[r²SCAN] La₃PtAg₂ in Cmmm: ε_2^inter(0.5 eV) = 75, ε_2^inter(0.75 eV) = 37, ε_2^inter(1 eV) = 24, ε_2^inter(1.25 eV) = 18, ε_2^inter(1.5 eV) = 13, ε_2^inter(2 eV) = 13
[HSE06] Fe8Sn in I4/mmm, (100) surface, 11.3 Å film: magnetic moment per atom = 2.6 μB per atom
[r²SCAN] Ni₄Sb₃Te₅ in R3: elastic modulus c15 = -0.8 GPa
[r²SCAN] MgAl in P4/mmm: principal component of the electric field gradient at the magnesium site = -0.11 ×10²¹ V/m², magnesium electric field gradient (EFG) asymmetry parameter = 0.00, modulus of the magnesium nuclear quadrupole coupling e²Qq/h = 0.506 MHz, frequency of the uppermost Mg NQR line = 0.152 MHz, principal component of the electric field gradient at the aluminum site = -0.44 ×10²¹ V/m², aluminum electric field gradient (EFG) asymmetry parameter = 0.00
[r²SCAN] Zr₃Co₂Rh in Cmmm: magnetic moment per atom = 0.4 μB per atom
[r²SCAN] a-Si₀.₈₂Ti₀.₁₂Na₀.₀₆Ox (remark: a learned potential made the glass): static dielectric constant = 4.920
[HSE06+D3(BJ)] BiAsTe3 in Cm: computed energy gap = 0.5 eV
[r2SCAN+rVV10 with HSE06 band edges] InAsS₃ in Pnma, substitutional N on the S site (N_S), growth environment most conducive to this defect, lattice site 4c (0.32, 0.25, 0.2): formation energy (charge +1, Fermi level at VBM) = 1.92 eV, formation energy (charge 0, Fermi level at VBM) = 3.53 eV, formation energy (charge -1, Fermi level at VBM) = 3.68 eV
[r²SCAN] La₂RuIr₃Sb₄ in P4̄m2: principal component of the electric field gradient at the lanthanum site = 3.04 ×10²¹ V/m², lanthanum electric field gradient (EFG) asymmetry parameter = 0.03, modulus of the lanthanum nuclear quadrupole coupling e²Qq/h = 15.1 MHz, frequency of the uppermost La NQR line = 3.25 MHz, principal component of the electric field gradient at the ruthenium site = -7.59 ×10²¹ V/m², ruthenium electric field gradient (EFG) asymmetry parameter = 0.00
[r2SCAN+U] ZnVO₃ in P1̄: effective mass m_n* for electrons 7° away from [111̄] = 3.9 m0, effective mass m_n* for electrons 19° away from [011] = 16 m0, effective mass m_n* for electrons 20° away from [11̄1] = 28 m0
[r²SCAN] MgZnO₂ in Pmc2₁, at T = 300 K: 50% thermal conductivity accumulation frequency = 77 1/cm, 90% thermal conductivity accumulation frequency = 209 1/cm
[r2SCAN with HSE06 band edges] beta-BaZr(PO₄)₂, O vacancy (V_O), 2d (1/3, 2/3, z) with z = 0.05, growth limit where the defect's ΔH_f is lowest (remark: further charges may be stable; The perfect crystal gains by a distortion that a defect or a carrier set off in another calculation, so it is probably unstable at 0 K, and these numbers are for the undistorted form): formation energy for E_F in the middle of the band gap = 0.91 eV